Within DFT (PBEsol), trigonal InGa2P3 (space group No. 156) is found to have a unit cell volume of 261.7 Å³ and a number of atoms in the cell of 12.
Within DFT (PBEsol), CaHfO2S (space group P4/mmm) is found to have a unit cell volume (5 atoms) of 83.99 Å³.
Within EAM (force field), tetragonal W2Mo5 (space group No. 139) is found to have a unit-cell volume (Z = 2) of 220.9 Å³.
SiSn (space group P63mc) was studied in DFT (PBE), where its volume of the unit cell equals 111.7 Å³ and its number of formula units Z equals 2.
Within DFT (LDA), tetragonal Cd2SiS4 (space group No. 121) is found to have a cell volume of 320.5 Å³, a number of atoms in the cell of 14 and a volume per atom of 22.89 Å³.
orthorhombic KLaTi2O6 (space group No. 38) was studied in DFT (PBEsol), where its unit cell volume equals 235.9 Å³, its number of atoms in the cell equals 20 and its volume per atom equals 11.79 Å³.
cubic CrIr3 (space group No. 221) was studied in DFT (LDA), where its cell volume V (4 atoms) equals 52.73 Å³.
tetragonal SrCaO2 (space group No. 141) was studied in hybrid DFT (HSE06), where its volume of the conventional unit cell equals 248.0 Å³ and its number of formula units Z equals 4.
K2InH2(BH4) (space group P21/c) was studied in DFT (r2SCAN), where its volume of the unit cell (40 atoms) equals 674.0 Å³.
tetragonal Ta2Pt (space group No. 139) was studied in DFT (r2SCAN), where its unit cell volume (6 atoms) equals 101.5 Å³.
Within PET-MAD-S 1.6 (machine-learned potential), tetragonal Hf3Mo4 (space group No. 139) is found to have a cell volume (14 atoms) of 250.1 Å³ and a volume per atom of 17.87 Å³.
Y2VPt3 (space group R-3m) was studied in PET-OMat-S (machine-learned potential), where its unit cell volume (hexagonal axes) equals 335.2 Å³, its number of formula units Z equals 3 and its volume per atom equals 18.62 Å³.
B1 InN was studied in SevenNet-0 (machine-learned potential), where its cell volume equals 104.5 Å³ and its number of formula units Z equals 4.
Within TM, rutile MgF2 is found to have a cell volume (6 atoms) of 64.52 Å³.
Within r²SCAN+rVV10, NaRuBr3 (space group R-3) is found to have a volume of the conventional unit cell (hexagonal axes, 30 atoms) of 728.7 Å³ and a volume per atom of 24.29 Å³.
Ni3GaAs3 (space group R-3m) was studied in r²SCAN+rVV10, where its unit cell volume (hexagonal axes) equals 298.6 Å³ and its number of formula units Z equals 3.
Within DFT (PBEsol), trigonal InBSbAs (space group No. 156) is found to have a volume of the conventional unit cell of 84.65 Å³ and a number of formula units Z of 1.
tetragonal PbAl2HfO6 (space group No. 121) was studied in SevenNet-l3i5 (machine-learned potential), where its conventional cell volume (20 atoms) equals 209.7 Å³.
Within r²SCAN+rVV10, orthorhombic ThWB4 (space group No. 65) is found to have a cell volume V (24 atoms) of 271.4 Å³.
Within Stillinger-Weber (force field), orthorhombic HgZn4Se4Te (space group No. 44) is found to have a unit cell volume of 499.2 Å³, a number of atoms in the cell of 20 and a volume per atom of 24.96 Å³.
Within DFT (PBEsol), tetragonal NaMnP (space group No. 129) is found to have a unit cell volume of 96.54 Å³ and a number of formula units Z of 2.
Within DFT (r2SCAN), hexagonal Na3As (space group No. 185) is found to have a unit cell volume of 592.6 Å³ and a number of formula units Z of 6.
Within PET-OMat-S (machine-learned potential), LuAlO3 (space group R3m) is found to have a unit cell volume (hexagonal axes, 15 atoms) of 171.6 Å³ and a volume per atom of 11.44 Å³.
Within r²SCAN+rVV10, tetragonal SrRuGe (space group No. 129) is found to have a conventional cell volume (Z = 2) of 136.5 Å³ and a volume per atom of 22.75 Å³.
Within r²SCAN+rVV10, tetragonal Sc(SO4)Br (space group No. 129) is found to have a unit cell volume of 225.3 Å³, a number of formula units Z of 2 and a volume per atom of 16.09 Å³.
Within DFT (PBEsol), HfZrCu2 (space group P4mm) is found to have a volume of the conventional unit cell of 66.35 Å³ and a number of formula units Z of 1.
monoclinic ZrMoTi2Si4 (space group No. 6) was studied in DFT (r2SCAN), where its cell volume V equals 122.1 Å³ and its number of atoms in the cell equals 8.
Within PET-MAD-S 1.6 (machine-learned potential), trigonal Ga3NP2 (space group No. 156) is found to have a unit cell volume of 102.9 Å³, a number of atoms in the cell of 6 and a volume per atom of 17.15 Å³.
orthorhombic Fe6In2Sn3Pb (space group No. 44) was studied in PET-OMat-S (machine-learned potential) (remark: not the ground state), where its volume of the unit cell equals 442.6 Å³ and its number of formula units Z equals 2.
Within r²SCAN+U, Fe9O14 (space group P21/c) is found to have a cell volume of 465.5 Å³ and a number of formula units Z of 2.
Ga2Si2S5O (space group Cm) was studied in SevenNet-l3i5 (machine-learned potential), where its volume of the conventional unit cell (20 atoms) equals 375.4 Å³ and its volume per atom equals 18.77 Å³.
Within PBE+D3(BJ), trigonal InGa3SeS3 (space group No. 156) is found to have a volume of the unit cell of 187.6 Å³ and a number of atoms in the cell of 8.